Li3Tl7 in No. 186 was studied in r²SCAN, where its volume of the unit cell (20 atoms) equals 501.2 Å³.

Within r²SCAN, Mg3Be8Al6GeSiN16 in P3m1 is found to have a unit cell volume (35 atoms) of 316.0 Å³.